Calculated properties

BaCa4Te5 in #12 | HSE06 + SOC | thermopower S (undoped, T = 900 K): -257 μV/K
Hf3Cu4Ga4 in Immm, (121) surface | DFT-r2SCAN | vacuum work function: 4.50 eV
B2InNiO6 in #2 | r2SCAN+U | density-of-states mass of conduction electrons: 3.8 m0 | N_c at 300 K: 1.9e+20 per cm³ | energy separation to the next conduction band of the same spin: 2.09 eV | hole effective mass: 2.6 m0 | m_h* (DOS): 5.9 m0 | N_v at 300 K: 3.6e+20 per cm³
Al2Ga2Ge4Se3Te in #160 | r2SCAN+rVV10 | D_calc: 4.69 g/cm3 | signed distance to the hull of all other phases (positive above): 31 meV/atom | E_coh per atom: 3.83 eV atom⁻¹
OS2Sm2 in #14 | DFT-r2SCAN | bulk elastic modulus: 93 GPa
Ba2SiZn in #11 | DFT-r2SCAN | number of electrons in occupied 5p states per Ba atom: 6.0 | barycentre of the filled part of the Ba 5p band referenced to the Fermi energy: -14.20 eV | number of electrons in occupied 3d states per Zn atom: 10 | barycentre of the filled part of the Zn 3d band referenced to the Fermi energy: -7.32 eV | number of electrons in occupied 3p states per Si atom: 4.3 | barycentre of the filled part of the Si 3p band referenced to the Fermi energy: -1.55 eV
α-PbO2-type germanium oxide, Ge monovacancy, under the most favorable growth conditions for the defect | r2SCAN with HSE06 band edges (remark: further charges may be stable) | defect formation energy E^f for a mid-gap Fermi level: 8.42 eV
Sc2Cr4Si5 in Ibam, neutral Sc vacancy, Sc-rich | DFT-r2SCAN | formation energy of the unrelaxed defect: 3.19 eV | Δμ_tot: 0.1 Bohr magnetons
MnSn2 in I4/mcm | MACE-MPA-0 (a learned potential that was trained on PBE), at its own relaxed structure and not DFT's | ΔH_f: 0.01 eV atom⁻¹ [experiment: formation enthalpy -27.4 kJ/mol, or -0.0947 eV/atom (tetragonal, 298 K)]
Al4CoPtRh2 in #166, biaxially strained by -2% in the (0001) plane | DFT-PBEsol | lattice parameter a: 4.106 Å | c lattice constant: 20.88 Å | D_calc: 9.280 g/cm3 | avg. NN distance r_NN: 2.500 Å | shortest Al–X distance (X in the first shell): 2.489 Å | maximum first-shell bond length around aluminum: 3.070 Å
BaMgS3Sr in #62 | DFT-HSE06 | calculated E_g^dir: 3.42 eV | calculated E_gap with SO coupling: 3.41 eV
Mn6S9Sb2 in #162 | HSE06, on the structure from r2SCAN+rVV10 | optical permittivity ε_opt: 9.76
SrPtGeO5 in C2/c | DFT-r2SCAN | m_h* (∥ c): 0.68 m0 | hole effective mass along b: 8.4 m0 | m_h* (⊥ bc plane): 14 m0
F6SnZn2 in #162 | r2SCAN shifted to the HSE06 gap | direct optical absorption onset E_onset at 1 μm⁻¹: 4.93 eV | calculated energy difference ΔE (absorption onset minus band gap): 0.45 eV | direct optical absorption onset E_onset at 10 μm⁻¹: 5.27 eV | α_dir(589 nm): 0.00 per μm | η_max of an ideal 0.5 μm thick solar cell (direct transitions only): 0.0 %
Pb(111) coating on WSi2(001) | r2SCAN+rVV10 | interface separation energy: 1.56 J/m2 | work of adhesion W_ad (at most 2γ_metal): 0.93 J/m2 | wetting angle θ: 0 deg | interfacial separation: 2.23 Å
Al2Be2O5/GaN interface | r2SCAN with hybrid band edges (remark: a learned potential made the glass; this method failed a lab check: barrier for electrons) | conduction band offset (CBO, Al2Be2O5 relative to GaN): 2.78 eV